DFT results

MACE-MPA-0 (machine-learned potential) predicts that NiCo2Ti3GeSi2 in No. 6 has a conventional cell volume of 119.9 Å³ and a number of atoms in the cell of 9.

PBE+U predicts that NiSrBaF6 in No. 41 has a conventional cell volume (Z = 4) of 604.8 Å³ and a volume per atom of 16.80 Å³.

GGA-PBE gives ZrVWC2 in R3m a conventional cell volume (hexagonal axes) of 184.8 Å³ and a number of atoms in the cell of 15.

GGA-PBE predicts that Ga5In5PtLa2 in No. 119 has a conventional cell volume of 635.3 Å³, a number of atoms in the cell of 26 and a volume per atom of 24.44 Å³.